Calculated properties

* AgS4SnY (space group Imma): r2SCAN shifted to the HSE06 gap refractive index along the a axis at 589 nm 2.75, refractive index n along [010] at λ = 589 nm 2.79, RI at 589 nm (along c) 2.81
* Ca2O8Zr3 (space group C2/m): SevenNet-0 (machine-learned potential) (remark: without LO-TO splitting) highest optical phonon frequency at Γ 608 cm-1
* NiSi (space group Pmmn): DFT (r2SCAN) ρ × λ (worst axis) 16.1 ×10⁻¹⁶ Ω m²
* Ga7Se10 (space group R32), N on Se's site, site 18f at 0.06 0.86 0.13: r2SCAN+rVV10 with HSE06 band edges ZPL (e⁻ capture at q = 0) 1.93 eV, lattice reorganization energy λ (e⁻ capture, initial q = 0) 0.86 eV, mean phonon energy ħω for electron capture at q = 0 19 meV, lower bound on the HR factor for electron capture at charge 0 44.9, classical energy barrier to non-radiative electron capture by the defect in charge state 0 0.33 eV, emission peak energy for radiative electron capture in charge state 0 1.07 eV
* Fm-3m CrN(100) covered by P6_3/mmc C(0001): r2SCAN+rVV10 (remark: this method failed a lab check: work of separation) work of separation per unit area 0.53 J/m^2
* AgSeTe2Y4 (space group P2/m): r2SCAN+rVV10 DOS at the Fermi level (SOC included) 0.58 per eV per atom
* Fe6NbTi5 (space group Immm): DFT (r2SCAN) NN Ti–Fe separation 2.59 Å, NN Nb–Fe separation 2.61 Å
* amorphous indium magnesium zinc gallium oxide (Mg/(In+Mg+Zn+Ga) = 0.3, Zn/(In+Mg+Zn+Ga) = 0.25, Ga/(In+Mg+Zn+Ga) = 0.11): r2SCAN+rVV10 (remark: a learned potential made the glass; this method failed its lab check; its conductivities tend to be low) AF thermal conductivity at 300 K 0.817 W m-1 K-1, α(300 K) 0.314 mm²/s
* AcCa2Se4Tl (space group P2/m): r2SCAN+rVV10 CBM effective mass 0.51 m_e
* AlFe5Ni6 (space group Immm), uniaxially strained by +0.75% along [001]: DFT-PBEsol average DOS within approximately ±0.4 eV of the Fermi level 0.796 states/eV per atom, spin polarisation of the electronic states near the Fermi level -33.99 %, max. atomic spin moment ms 2.663 μ_B, E(ε) − E(0) 0.226 meV atom⁻¹, uniaxial normal stress (compression negative) 0.980 GPa
* SSn (space group P2_13): r2SCAN+rVV10 crystal density 4.71 g cm⁻³, decomposition energy ΔEd (compound minus competing phases) 52 meV atom⁻¹, cohesive energy per atom 3.74 eV atom⁻¹; vs observed: SSn (Pnma): density = 5.08 g/cm³ (288 to 298 K), cohesive energy = 682 kJ/mol (heats of formation)
* amorphous Al0.5In0.5O0.91N0.39 on GaN: r2SCAN with hybrid band edges (remark: a learned potential made the glass) valence-band edge of GaN above that of Al0.5In0.5O0.91N0.39 0.0930 eV